MACE-MPA-0 (machine-learned potential) gives N4 Ti3 Zr1 (R-3m) a volume of the unit cell (hexagonal axes) of 245.4 Å³ and a number of formula units Z of 3.
PET-OMAD-S (machine-learned potential) predicts that cesium-I has a unit cell volume (2 atoms) of 218.3 Å³.
HSEsol+SOC predicts that B2 Co1 Ni1 (C2/m) has a conventional cell volume (16 atoms) of 120.1 Å³ and a volume per atom of 7.506 Å³.
r2SCAN gives Be2BN (R-3m) a unit cell volume (hexagonal axes) of 176.2 Å³ and a number of formula units Z of 6.
PBE gives Ge1 Pt2 Si1 (Pmc2_1) a unit cell volume (8 atoms) of 129.2 Å³.
r2SCAN gives Ag2 Mg1 Y4 Zn1 (R-3m) a unit cell volume (hexagonal axes) of 586.8 Å³ and a number of formula units Z of 3.
LDA gives inverse perovskite Sc3InN a unit-cell volume (5 atoms) of 83.36 Å³.
r2SCAN gives Al12 Fe7 (P-1) a conventional cell volume of 257.4 Å³ and a number of formula units Z of 1.
rSCAN predicts that Cd1 Pb2 Se2 Te1 (P-3m1) has a conventional cell volume (6 atoms) of 172.4 Å³ and a volume per atom of 28.73 Å³.
HISS gives Mg2MnPN4 (Fmm2) a unit-cell volume (32 atoms) of 350.9 Å³ and a volume per atom of 10.96 Å³.
SevenNet-l3i5 (machine-learned potential) predicts that CuAu-ordered InGaSb2 (P-4m2) has a unit cell volume of 132.4 Å³ and a number of formula units Z of 1.
r2SCAN gives Hf2 Nb1 O6 (P2_1/c) a unit cell volume of 407.2 Å³ and a number of formula units Z of 4.
PBEsol predicts that HgZn5Te6 (P3m1) has a unit cell volume (12 atoms) of 347.9 Å³.
SevenNet-0 (machine-learned potential) predicts that Be1 Cd1 Hg1 S3 (Imm2) has a cell volume of 263.4 Å³ and a number of formula units Z of 2.
r2SCAN gives As5 Cr3 Eu1 Ti1 (Pnma) a cell volume (Z = 4) of 750.0 Å³ and a volume per atom of 18.75 Å³.
PBE+D3(BJ) predicts that CdCl2 (cadmium chloride) (Ibam) has a unit-cell volume (Z = 4) of 330.5 Å³.
rigid-ion Morse (force field) predicts that Ge1 O8 Si2 Sn1 (P3) has a unit cell volume of 229.6 Å³ and a number of atoms in the cell of 12.
r2SCAN gives ζ′-Ag2Ga a volume of the conventional unit cell (Z = 3) of 151.2 Å³.
r2SCANh predicts that tialite (aluminum titanate) has a volume of the unit cell of 321.9 Å³ and a number of formula units Z of 4.
r2SCAN predicts that Mg1 Pd2 Sc4 Zn1 (R-3m) has a cell volume V (hexagonal axes) of 456.2 Å³ and a number of atoms in the cell of 24.
PET-OMat-S (machine-learned potential) predicts that Cd1 Mg1 O4 Pb2 (P4mm) has a unit cell volume of 142.0 Å³ and a number of formula units Z of 1.
LDA predicts that Ba2 O1 Sr1 Tl1 (P4/mmm) has a unit cell volume (Z = 1) of 145.5 Å³ and a volume per atom of 29.11 Å³.
PBEsol gives C16 Zr2Fe a unit cell volume (12 atoms) of 215.5 Å³.
PBEsol gives In1 N5 Sc4 (I4/mmm) a unit cell volume of 229.8 Å³ and a number of atoms in the cell of 20.